Simulation summary

Task: estimate the HSE06 + spin-orbit coupling result for n-type conduction in Ga2InSb3 (Cc).
Answer: Seebeck coefficient S at T = 900 K and doping concentration 1e+18 cm⁻³ -279 uV/K, Seebeck coefficient S at T = 900 K and doping concentration 1e+19 cm⁻³ -233 uV/K and Seebeck coefficient S at T = 900 K and doping concentration 1e+20 cm⁻³ -170 uV/K

Q: What does r2SCAN+rVV10 with HSE06 band edges give for Ta vacancy in TaOI2 (C2/m) (in equilibrium with the phases into which the crystal would decompose) (remark: further charges may be stable)?
A: The formation energy at the VBM for charge state -1 is 5.43 eV, the formation energy at the VBM for charge state -2 is 6.69 eV and the formation energy at the VBM for charge state -3 is 8.00 eV.

Q: What does PBEsol give for 3R-CuCNS?
A: The formation energy is 0.16 eV per atom.

Q: What does r2SCAN with HSE06 band edges give for Cr replacing La in La4SiO8 (Pnma) (site 4c at 0.01 0.25 0.01)?
A: The zero-phonon line (ZPL) for electron capture at q = +1 is 2.95 eV, the lattice relaxation energy for electron capture by the +1 charge state is 1.53 eV, the mean phonon energy ħω for electron capture at q = +1 is 66 meV, the lower limit of the Huang-Rhys parameter for electron capture at q = +1 is 23.4, the classical energy barrier to non-radiative electron capture by the defect in charge state +1 is 0.33 eV and the luminescence peak if a centre of charge +1 captures an electron radiatively is 1.42 eV.

Q: What does HSE06 give for a Ti–H defect pair (Ti_Hf–H_i) in ZrHfO4 (Pc) (an ordered alloy)?
A: The E(2-/3-) - E_VBM is 5.11 eV and the E_CBM - E(2-/3-) is 0.47 eV.

Q: What does r2SCAN with HSE06 band edges give for Be replacing B in Sr2Sc2B4O11 (P-1) (site 2i at 0.15 0.84 0.9) (remark: further charges may be stable)?
A: The full width at half maximum of the emission band at 300 K for electron capture at charge 0 is 0.80 eV.

Q: What does r2SCAN with HSE06 band edges give for Ca3Pt on amorphous HfO2 (remark: a learned potential made the glass; doubtful)?
A: The Φ_Bp is 4.571 eV.

Q: What does r2SCAN give for HfAgKS3 (P2_1/m)?
A: The ratio of bulk to shear moduli (K/G) is 2.01, the v_l is 3.48 km/s, the transverse wave speed c_T is 1.90 km/s, the average acoustic velocity is 2.12 km/s, the Debye temperature θ_D is 221 K and the minimum lattice thermal conductivity is 0.49 W/m·K.

Q: What does PBE0 give for an Al–Mg defect pair (Al_Ga–Mg_Ga) in monoclinic Ga2O3?
A: The E(1+/0) - E_VBM is 0.89 eV and the E(0/1-) - E_VBM is 1.21 eV.

Q: What does r2SCAN with HSE06 band edges give for a Na vacancy in TaSmNaKO5 (P4/nmm)?
A: The unpaired electron count at charge +3 is 2, the unpaired electron count at charge +2 is 1, the unpaired electron count at charge +1 is 0.00, the unpaired electron count at charge 0 is 1 and the unpaired electron count at charge -1 is 0.00.

Task: estimate the r2SCAN+rVV10 result for the AgMg(110)/TaSi2(10−11) interface.
Answer: interfacial work of separation 2.26 J/m2, effective work of adhesion min(W_sep, 2γ_metal) 2.18 J/m2, wetting angle θ 0 deg and metal–substrate distance 1.82 angstrom

Q: What does r2SCAN give for Nb3Si (I-4)?
A: The plasma frequency ω_p is 1.56 eV, the root-mean-square Fermi velocity is 1.58 ×10⁵ m/s, the interconnect figure of merit ρλ is 35.1 ×10⁻¹⁶ Ω m², the lowest plasma frequency ω_p is 1.32 eV, the maximum plasma energy ħω_p is 1.66 eV and the product of bulk resistivity and mean free path (ρ_0λ) along the optimal axis is 31.2 ×10⁻¹⁶ Ω m².